monoclinic PdTl2As4Se8 (C2/c, no. 15)
functional: r2SCAN+rVV10
total spin moment: 0.00 μB/formula unit